First-principles data

At the r2SCAN+rVV10 level, Mg2GeI6 (P-31m, trigonal) shows an average volume per atom of 34.8 Å³/atom.

At the r²SCAN level, Zr2PtAl2 (P4/mbm, tetragonal) shows a ρλ along the worst axis of 45.4 ×10⁻¹⁶ Ω m².

According to r²SCAN, Zr2RhPd5 (Pbam, orthorhombic) has an imaginary part of the interband dielectric function at 0.5 eV of 8.4, an imaginary part of the interband dielectric function at 0.75 eV of 6.5, an imaginary part of the interband dielectric function at 1 eV of 4.2, an imaginary part of the interband dielectric function at 1.25 eV of 5.5, an imaginary part of the interband dielectric function at 1.5 eV of 15 and an imaginary part of the interband dielectric function at 2 eV of 41.

At the r2SCAN+rVV10 level, C8H5CoKO5 (C2/c, monoclinic) shows a number of electrons in occupied 3p states per K atom of 6.0, a barycentre of the filled part of the K 3p band referenced to the valence band edge Ev of -13.92 eV, a number of electrons in occupied 3d states per Co atom of 7.2, a barycentre of the filled part of the Co 3d band referenced to the valence band edge Ev of -2.05 eV, a number of electrons in occupied 1s states per H atom of 0.6 and a barycentre of the filled part of the H 1s band referenced to the valence band edge Ev of -7.35 eV.

According to r2SCAN+rVV10, Rb4InAsCl12 (P4/mmm, tetragonal) has a me* of 1.10 m0.

At the r²SCAN level, YPtIn (Pnma, orthorhombic) shows a ρ of 10.13 g cm⁻³, a decomposition energy ΔEd (compound minus competing phases) of 26 meV per atom, an E_coh of 5.17 eV/atom and a Fermi-level density of states of 0.49 per eV per atom.

At the r²SCAN level, Zr3Ti2TaN6 (C2/m, monoclinic) shows an imaginary part of the interband dielectric function at 3 eV of 1.8 and an imaginary part of the interband dielectric function at 5 eV of 4.4.

At the GGA-PBEsol level, La2YCuO6 (P2/m, monoclinic) shows an average volume per atom of 13.8 Å³/atom.

At the r2SCAN+rVV10 level, Cs3CdIn3Br8 (R-3m) shows a Vzz(Cs) of 6.25 ×10²¹ V/m², a cesium electric field gradient (EFG) asymmetry parameter of 0.60, an unsigned quadrupole coupling constant (QCC) of Cs of 0.518 MHz, a highest-frequency Cs NQR line of 0.107 MHz, a Vzz(Cd) of -0.48 ×10²¹ V/m² and a cadmium electric field gradient (EFG) asymmetry parameter of 0.00.

According to r²SCAN, Ta2Nb2C3 (C2/m, monoclinic) has a mean Bader atomic volume of tantalum of 14.3 Å^3, a mean Bader atomic volume of niobium of 12.3 Å^3 and a mean Bader atomic volume of carbon of 11.3 Å^3.

According to r²SCAN, antiperovskite Mn3AgN (Pm-3m, cubic) has an optical absorption per unit volume of a small spherical particle in water between 400 and 700 nm of 15 μm²/μm³ and an optical absorption per unit volume of a small spherical particle in water between 700 and 1350 nm of 5.2 μm²/μm³.

At the r²SCAN level, HfZr3 (P-6m2, hexagonal) shows an average volume per atom of 23.2 Å³/atom.

At the r²SCAN level, Na6IF12 (R-3, rhombohedral) shows a net magnetization of 0.042 T and a degree of spin polarisation at the Fermi energy of -91 %.

At the r²SCAN level, MgPtSi (0 0 1) (Pnma, orthorhombic) (Mg termination above Si) shows a surface relaxation Δz of the outer Mg atoms (relative to the slab center, outward positive) of -0.19 Å.

At the GGA-PBEsol level, MnCo2Al3 (P4/mmm, tetragonal) shows a polycrystalline shear wave velocity of 4.249 km/s and a Debye temperature from elastic constants of 618.9 K.

At the r²SCAN level, Sr4NiPd3In4 (Pm, monoclinic) shows an average volume per atom of 24.5 Å³/atom.

According to r2SCAN+U shifted to the HSE06 gap, Li3Cr2(PO4)2F2 (P-1) has a long-wavelength index of refraction of 1.69, a high-frequency dielectric constant of 2.84, an optical constant n at 589 nm of 1.74, a Δn (long-wavelength limit) of 0.042, a birefringence value (Δn) at λ = 589 nm of 0.103 and a direct-transition absorption onset at α = 1 × 10⁴ cm⁻¹ of 2.72 eV.

According to r²SCAN, BaPt2InSn (P21/m, monoclinic) has an elastic modulus c46 of -9.5 GPa.

According to r2SCAN+U, Fe3Sb4O6F6 (R3m, rhombohedral) has a DOS effective mass md* of the conduction band of 0.94 m0, an effective density of states in the conduction band at 300 K of 2.3e+19 cm⁻³, an energy of the next same-spin conduction band above the lowest conduction band of 0.00 eV, an effective mass of holes of 23 m0, a density of states effective mass of holes of 19 m0 and an effective density of states in the valence band at 300 K of 2e+21 cm⁻³.

According to r²SCAN, Ti5Mo3 (Pmm2, orthorhombic) has a width of the spectral range with hyperbolic behavior of 0.00 eV, a C*ab of 3, a lightness in CIE L*a*b* colour space of 79.7, an a* (redness/greenness) of 0.00, a b* color value (+ yellow, − blue) of 3 and a lowest of the three principal plasma energies of 3.44 eV.

According to BLYP, BaSr2CdTe4 (Cmmm, orthorhombic) has a frequency of the lowest Γ-point optical mode (negative values denote imaginary frequencies) of -25.14 1/cm.

According to r²SCAN, NaSiBO4 (P63, hexagonal) has a k²_max (thickness-shear mode) of 1.2 %, a maximum effective transverse piezoelectric stress constant of a clamped thin film of 0.26 C/m² and an energy harvesting figure of merit in the optimum orientation of 1.2 GPa.

At the r2SCAN+rVV10 level, TlInSnCl6 (P312) shows an ab-plane hole mass of 5.1 m0 and a hole mass parallel to the c-axis of 4.2 m0.

According to HSE, C on P's site next to Cd on In's site in zinc-blende InP (F-43m) (remark: C_P–Cd_In(+2) can rearrange into a lower defect; the host may rearrange around C_P–Cd_In(+2); C_P–Cd_In can rearrange into a lower defect) has an association energy (Fermi level at the valence band maximum, positive means attraction) of 0.41 eV.

At the r2SCAN+U level, Ag2NiMnO4 (P2/m, monoclinic) shows a first-neighbor distance r(Mn–O) of 1.90 Å, a first-neighbor distance r(Ni–O) of 2.03 Å and a first-neighbor distance r(Ag–O) of 2.08 Å.

According to SevenNet-l3i5 (machine-learned potential), Er2SbO2 (I4/mmm, tetragonal) has a Voigt–Reuss–Hill shear modulus of 25.72 GPa, a Hill Young's modulus EH of 69.13 GPa, a single-crystal elastic constant C11 of 131.1 GPa, a single-crystal elastic constant C12 of 83.84 GPa, a single-crystal elastic constant C13 of 38.06 GPa and a single-crystal elastic constant C33 of 102.2 GPa.

According to r2SCAN with HSE06 band edges, a titanium digermanide contact to gallium nitride (000-1) (remark: this method failed its lab check) has a ΦBn of 0.84 eV and a ΦBp of 2.32 eV.

According to r²SCAN, HgZnSi2As4 (I-4, tetragonal) has an average volume per atom of 22.7 Å³/atom.

According to r²SCAN, La2In3Sn3 (1 1 1) (P4mm, tetragonal) has a specific surface energy of 0.72 J m⁻².

At the GGA-PBEsol level, Zr3Ti3Zn2Si (P-62m, hexagonal) shows a frequency of the lowest Γ-point optical mode (negative values denote imaginary frequencies) of 98.76 1/cm.

At the r2SCAN with spin–orbit coupling level, holes in Ca2NI (P63/mmc, hexagonal) shows a Seebeck coefficient at 900 K and a carrier concentration of 1e+18 cm⁻³ of 841 μV/K, a Seebeck coefficient at 900 K and a carrier concentration of 1e+19 cm⁻³ of 643 μV/K, a Seebeck coefficient at 900 K and a carrier concentration of 1e+20 cm⁻³ of 447 μV/K and a Seebeck coefficient at 900 K and a carrier concentration of 1e+21 cm⁻³ of 267 μV/K.

According to r²SCAN, GaSbO4 (I41md, tetragonal) has a powder SHG coefficient of 0.16 pm/V, a largest second-harmonic generation d coefficient for all-parallel polarisations of 0.23 pm/V and a Miller's rule coefficient Δ of 0.005 pm/V.